At the r2SCAN meta-GGA level, Pd₈Ge₂Te in C2/m shows a formation energy of -0.40 eV/atom.
At the r2SCAN+U+rVV10 level, Co₃MoTeO₈ in P2₁2₁2 shows a bulk modulus of 85 GPa.
According to r2SCAN meta-GGA, Ti2AgGa3 in Imm2 has an absorption of a small sphere in water (400 to 700 nm) of 12 μm²/μm³ and an absorption of a small sphere in water (700 to 1350 nm) of 5.3 μm²/μm³.
At the r2SCAN meta-GGA level, K₃Hg₂PtO₆ in C2/m shows a theoretical band gap with spin-orbit coupling of 0.00 eV.